DFT results

hexagonal ThCoSn (P$\bar{6}$2m), 119Sn Mössbauer spectrum by r²SCAN → Sn Mössbauer shift δ (w.r.t. CaSnO$_{3}$ or SnO$_{2}$) 1.71 mm/s, Sn quadrupole splitting -0.67 mm/s, EFG V$_{zz}$ (Sn) 7.85 ×10²¹ V/m², η of the EFG at Sn 0.40
hexagonal EuGaSn (P6$_{3}$/mmc), 119Sn Mössbauer spectrum by r²SCAN → Sn Mössbauer shift δ (w.r.t. CaSnO$_{3}$ or SnO$_{2}$) 1.89 mm/s, Sn quadrupole splitting 0.72 mm/s, EFG V$_{zz}$ (Sn) -8.67 ×10²¹ V/m², η of the EFG at Sn 0.01
monoclinic GaSn$_{2}$ (C2/m), 119Sn Mössbauer spectrum by r²SCAN → Sn Mössbauer shift δ (w.r.t. CaSnO$_{3}$ or SnO$_{2}$) 2.80 mm/s, Sn quadrupole splitting -0.48 mm/s, EFG V$_{zz}$ (Sn) 5.55 ×10²¹ V/m², η of the EFG at Sn 0.54
NP-LaPdSn, 119Sn Mössbauer spectrum by r²SCAN → Sn Mössbauer shift δ (w.r.t. CaSnO$_{3}$ or SnO$_{2}$) 1.81 mm/s, Sn quadrupole splitting -0.73 mm/s, EFG V$_{zz}$ (Sn) 8.74 ×10²¹ V/m², η of the EFG at Sn 0.13
tetragonal LaZn$_{2}$Sn$_{2}$ (I4/mmm), 119Sn Mössbauer spectrum by r²SCAN → Sn Mössbauer shift δ (w.r.t. CaSnO$_{3}$ or SnO$_{2}$) 1.94 mm/s, Sn quadrupole splitting -1.09 mm/s, EFG V$_{zz}$ (Sn) 13.2 ×10²¹ V/m², η of the EFG at Sn 0.00
trigonal Ba$_{2}$RhSn$_{6}$ (P$\bar{3}$m1), 119Sn Mössbauer spectrum by r²SCAN → Sn Mössbauer shift δ (w.r.t. CaSnO$_{3}$ or SnO$_{2}$) 2.29 mm/s, Sn quadrupole splitting 1.11 mm/s, EFG V$_{zz}$ (Sn) -13.4 ×10²¹ V/m², η of the EFG at Sn 0.07
Ag2HgSn2Br6 (P-1), 119Sn Mössbauer spectrum by r²SCAN+rVV10 → Sn Mössbauer shift δ (w.r.t. CaSnO$_{3}$ or SnO$_{2}$) 3.85 mm/s, Sn quadrupole splitting 0.79 mm/s, EFG V$_{zz}$ (Sn) -9.01 ×10²¹ V/m², η of the EFG at Sn 0.57
Ca2LaSnO (P4/mmm), 119Sn Mössbauer spectrum by r²SCAN → Sn Mössbauer shift δ (w.r.t. CaSnO$_{3}$ or SnO$_{2}$) 1.70 mm/s, Sn quadrupole splitting -0.55 mm/s, EFG V$_{zz}$ (Sn) 6.68 ×10²¹ V/m², η of the EFG at Sn 0.00
tetragonal Pt$_{7}$Al$_{2}$Sn (I4/mmm), 119Sn Mössbauer spectrum by r²SCAN → Sn Mössbauer shift δ (w.r.t. CaSnO$_{3}$ or SnO$_{2}$) 1.29 mm/s, Sn quadrupole splitting 0.06 mm/s, EFG V$_{zz}$ (Sn) -0.67 ×10²¹ V/m², η of the EFG at Sn 0.00
Sr2SnO(PO4)2 (C2/c), 119Sn Mössbauer spectrum by r²SCAN → Sn Mössbauer shift δ (w.r.t. CaSnO$_{3}$ or SnO$_{2}$) 0.07 mm/s, Sn quadrupole splitting 1.91 mm/s, EFG V$_{zz}$ (Sn) -23.0 ×10²¹ V/m², η of the EFG at Sn 0.04
orthorhombic La$_{12}$SnSi$_{5}$ (Immm), 119Sn Mössbauer spectrum by r²SCAN → Sn Mössbauer shift δ (w.r.t. CaSnO$_{3}$ or SnO$_{2}$) 1.80 mm/s
Pd6Cu3Sn (P21/m), 119Sn Mössbauer spectrum by r²SCAN → Sn Mössbauer shift δ (w.r.t. CaSnO$_{3}$ or SnO$_{2}$) 1.54 mm/s, Sn quadrupole splitting -0.40 mm/s, EFG V$_{zz}$ (Sn) 4.23 ×10²¹ V/m², η of the EFG at Sn 0.96
SrCa2SnN (P4/mmm), 119Sn Mössbauer spectrum by r²SCAN+rVV10 → Sn Mössbauer shift δ (w.r.t. CaSnO$_{3}$ or SnO$_{2}$) 1.94 mm/s, Sn quadrupole splitting 0.51 mm/s, EFG V$_{zz}$ (Sn) -6.11 ×10²¹ V/m², η of the EFG at Sn 0.00
tetragonal Sc$_{2}$ZnSn (P4/mmm), 119Sn Mössbauer spectrum by r²SCAN → Sn Mössbauer shift δ (w.r.t. CaSnO$_{3}$ or SnO$_{2}$) 1.76 mm/s, Sn quadrupole splitting 1.11 mm/s, EFG V$_{zz}$ (Sn) -13.4 ×10²¹ V/m², η of the EFG at Sn 0.00
tetragonal ZnIn$_{2}$Sn (P4/mmm), 119Sn Mössbauer spectrum by r²SCAN → Sn Mössbauer shift δ (w.r.t. CaSnO$_{3}$ or SnO$_{2}$) 2.89 mm/s, Sn quadrupole splitting -0.13 mm/s, EFG V$_{zz}$ (Sn) 1.59 ×10²¹ V/m², η of the EFG at Sn 0.00
BaSnV2O8 (P-3), 119Sn Mössbauer spectrum by r²SCAN → Sn Mössbauer shift δ (w.r.t. CaSnO$_{3}$ or SnO$_{2}$) -0.06 mm/s, Sn quadrupole splitting 0.37 mm/s, EFG V$_{zz}$ (Sn) -4.43 ×10²¹ V/m², η of the EFG at Sn 0.00